Simulation summary

Calculations on the Al(111)/ZrS2 monolayer contact with r2SCAN+rVV10 yield an unrelaxed work of separation W_sep of 0.705 J/m^2, an interlayer distance of 2.612 Å, a contact work function of 4.048 eV and a vacuum level (VL) shift due to the added sheet of 1.197 eV. Calculations on monolayer PdSe2 on Bi(0001) with r2SCAN+rVV10 yield an unrelaxed work of separation W_sep of 0.415 J/m^2, an interlayer distance of 2.66 Å, a contact work function of 4.23 eV and a vacuum level (VL) shift due to the added sheet of 0.328 eV. Calculations on the Os(10-10)/MoTe2 monolayer contact with r2SCAN+rVV10 yield an unrelaxed work of separation W_sep of 1.687 J/m^2, an interlayer distance of 2.354 Å, a contact work function of 5.154 eV and a vacuum level (VL) shift due to the added sheet of -0.785 eV. Calculations on monolayer MoSi2N4 on Mo(111) with r2SCAN+rVV10 yield an unrelaxed work of separation W_sep of 0.516 J/m^2, an interlayer distance of 2.671 Å, a contact work function of 4.097 eV and a vacuum level (VL) shift due to the added sheet of -0.640 eV. With r2SCAN+rVV10, we obtain for monolayer PbI2 on Rh(110) (remark: the sheet didn't stay whole) an unrelaxed work of separation W_sep of 1.795 J/m^2, an interlayer distance of 2.082 Å, a contact work function of 4.606 eV and a vacuum level (VL) shift due to the added sheet of 0.124 eV. Calculations on the Fe(100)/SnO monolayer contact with r2SCAN+rVV10 (remark: the sheet didn't stay whole) yield an unrelaxed work of separation W_sep of 1.696 J/m^2, an interlayer distance of 2.334 Å, a contact work function of 3.868 eV and a vacuum level (VL) shift due to the added sheet of 0.468 eV. Calculations on the Hf(0001)/TiS3 monolayer contact with r2SCAN+rVV10 (remark: the sheet didn't stay whole) yield an unrelaxed work of separation W_sep of 7.017 J/m^2, an interlayer distance of 1.754 Å, a contact work function of 4.604 eV and a vacuum level (VL) shift due to the added sheet of 0.218 eV. Calculations on monolayer ZrNCl on Ru(10-11) with r2SCAN+rVV10 yield an unrelaxed work of separation W_sep of 0.487 J/m^2, an interlayer distance of 2.689 Å, a contact work function of 5.054 eV and a vacuum level (VL) shift due to the added sheet of -0.358 eV. With r2SCAN+rVV10, we obtain for monolayer SnO on Ta2Se an unrelaxed work of separation W_sep of 0.263 J/m^2, an interlayer distance of 3.56 Å, a contact work function of 3.72 eV and a vacuum level (VL) shift due to the added sheet of 0.0671 eV. Calculations on monolayer GaSe on Au(110) with r2SCAN+rVV10 yield an unrelaxed work of separation W_sep of 0.596 J/m^2, an interlayer distance of 2.60 Å, a contact work function of 5.01 eV and a vacuum level (VL) shift due to the added sheet of -0.863 eV. With r2SCAN+rVV10, we obtain for the PtTe2/MoS2 monolayer contact an unrelaxed work of separation W_sep of 0.286 J/m^2, an interlayer distance of 3.453 Å, a contact work function of 4.391 eV and a vacuum level (VL) shift due to the added sheet of 0.190 eV. With r2SCAN+rVV10, we obtain for monolayer HfS2 on Sb(01-12) an unrelaxed work of separation W_sep of 0.356 J/m^2, an interlayer distance of 3.37 Å and a contact work function of 4.31 eV. Calculations on the HfSiS/WS2 monolayer contact with r2SCAN+rVV10 yield an unrelaxed work of separation W_sep of 0.294 J/m^2, an interlayer distance of 3.33 Å, a contact work function of 4.78 eV and a vacuum level (VL) shift due to the added sheet of 0.0662 eV. Calculations on monolayer α-In2Se3 (tetrahedral In down) on VTe2 with r2SCAN+rVV10 yield an unrelaxed work of separation W_sep of 0.239 J/m^2, an interlayer distance of 3.631 Å, a contact work function of 4.827 eV and a vacuum level (VL) shift due to the added sheet of 1.367 eV. Calculations on monolayer GaTe on HfN(100) with r2SCAN+rVV10 yield an unrelaxed work of separation W_sep of 1.09 J/m^2, an interlayer distance of 3.01 Å, a contact work function of 2.29 eV and a vacuum level (VL) shift due to the added sheet of 1.69 eV. Calculations on the PtTe2/PtS2 monolayer contact with r2SCAN+rVV10 yield an unrelaxed work of separation W_sep of 0.270 J/m^2, an interlayer distance of 3.352 Å, a contact work function of 4.386 eV and a vacuum level (VL) shift due to the added sheet of 0.442 eV. Calculations on the ZrSiSe/GaSe monolayer contact with r2SCAN+rVV10 yield an unrelaxed work of separation W_sep of 0.244 J/m^2, an interlayer distance of 3.459 Å, a contact work function of 4.961 eV and a vacuum level (VL) shift due to the added sheet of -0.035 eV. With r2SCAN+rVV10, we obtain for the HfTe2/PtTe2 monolayer contact an unrelaxed work of separation W_sep of 0.256 J/m^2, an interlayer distance of 3.64 Å, a contact work function of 4.84 eV and a vacuum level (VL) shift due to the added sheet of -0.0760 eV. With r2SCAN+rVV10, we obtain for the Nb(100)/phosphorene monolayer contact (remark: the sheet didn't stay whole) an unrelaxed work of separation W_sep of 6.451 J/m^2, an interlayer distance of 1.603 Å, a contact work function of 3.650 eV and a vacuum level (VL) shift due to the added sheet of 0.958 eV. Calculations on the TiN(100)/PbI2 monolayer contact with r2SCAN+rVV10 yield an unrelaxed work of separation W_sep of 0.375 J/m^2, an interlayer distance of 3.27 Å, a contact work function of 2.84 eV and a vacuum level (VL) shift due to the added sheet of 0.622 eV. Calculations on the Cu(100)/PtSe2 monolayer contact with r2SCAN+rVV10 yield an unrelaxed work of separation W_sep of 1.27 J/m^2, an interlayer distance of 2.23 Å, a contact work function of 4.68 eV and a vacuum level (VL) shift due to the added sheet of 0.220 eV. With r2SCAN+rVV10, we obtain for the ZrC(100)/PbI2 monolayer contact an unrelaxed work of separation W_sep of 0.312 J/m^2, an interlayer distance of 3.384 Å, a contact work function of 3.940 eV and a vacuum level (VL) shift due to the added sheet of -0.154 eV. With r2SCAN+rVV10, we obtain for the Pd(111)/Sb2Te3 monolayer contact an unrelaxed work of separation W_sep of 1.85 J/m^2, an interlayer distance of 2.20 Å, a contact work function of 5.29 eV and a vacuum level (VL) shift due to the added sheet of -0.678 eV. With r2SCAN+rVV10, we obtain for the Mo(110)/PbI2 monolayer contact (remark: the sheet didn't stay whole) an unrelaxed work of separation W_sep of 2.17 J/m^2, an interlayer distance of 2.51 Å, a contact work function of 4.60 eV and a vacuum level (VL) shift due to the added sheet of 0.0221 eV.